With r²SCAN, we obtain for NiIrGa₂ (P4/mmm, No. 123) a Ga quadrupolar coupling constant CQ (absolute value) of 5.18 MHz and a highest NQR transition frequency for Ga of 2.59 MHz.

Calculations on AgBiVO5 (P-1) with r²SCAN yield a hull distance of 56 meV per atom, a crystal binding energy relative to isolated atoms of 4.57 eV/atom, a density ρ of 6.40 g cm⁻³ and a heat of formation with spin-orbit effects included of -1.514 eV/atom.

Calculations on K₃GaS₃ (C2/m, No. 12) with r2SCAN+rVV10 yield a shortest Ga–S distance of 2.24 Å and a shortest K–S distance of 3.01 Å.

Calculations on Y₂AuAl (P4/mmm, No. 123) with r²SCAN yield an interband part of Im ε(ω) at a photon energy of 0.5 eV of 23, an interband part of Im ε(ω) at a photon energy of 0.75 eV of 15, an interband part of Im ε(ω) at a photon energy of 1 eV of 19, an interband part of Im ε(ω) at a photon energy of 1.25 eV of 21, an interband part of Im ε(ω) at a photon energy of 1.5 eV of 19 and an interband part of Im ε(ω) at a photon energy of 2 eV of 17.

With r²SCAN, we obtain for NiPt (P2/m, No. 10) a C44 of 106 GPa, a C55 of 62.9 GPa, a C66 of 86.4 GPa, a C15 of -6.2 GPa, a C25 of 15.6 GPa and a C35 of -37.3 GPa.

Calculations on BaTiP₂ (R3̄m, No. 166) (on the lattice of BaZrP2) with OFR2 yield a calculated bandgap of 0.00 eV.

With r²SCAN, we obtain for a (310)-oriented surface of Cs₂RbK₆P₃ (Pmmn, No. 59) a surface energy γ of 0.20 J/m².

Calculations on Sr₃LaMg₈ (R3m, No. 160) with r²SCAN yield an average QTAIM atomic volume of Sr of 24.2 Å3, an average QTAIM atomic volume of La of 34.5 Å3 and an average QTAIM atomic volume of Mg of 32.5 Å3.

Calculations on KAl₃SnP₄ (P3m1, No. 156) (temperature: 300) with r2SCAN+rVV10 yield a c-axis lattice thermal conductivity at 300 K from the Boltzmann transport equation with r2SCAN of 2.60 W m⁻¹ K⁻¹.

Calculations on Pb substituting for Zr in Hf2ZrNbN4 (R-3m) (1 in 4) with r²SCAN yield a length of lattice vector a of 3.222 Å, a cell parameter along the c axis of 31.59 Å, a ⟨d⟩ from the doped site to its 6 NNs of 2.493 Å and a ΔV_atom/V_atom of 2.759 %.

With HSE06 + spin-orbit coupling, we obtain for Hf₂ZrNi₄Bi₂Sb₂ (I4̄2m, No. 121) a 300 K intrinsic carrier concentration of 2e+14 cm⁻³, a 600 K intrinsic carrier concentration of 2.3e+17 cm⁻³ and a 900 K intrinsic carrier concentration of 3.5e+18 cm⁻³.

Calculations on Sc₂Pd₃Si (P6₃/mmc, No. 194) with r²SCAN yield a Pd quadrupolar coupling constant CQ (absolute value) of 106 MHz, a highest NQR transition frequency for Pd of 31.6 MHz, an electric field gradient Vzz at Si of -0.97 ×10²¹ V/m² and a ηQ(Si) of 0.00.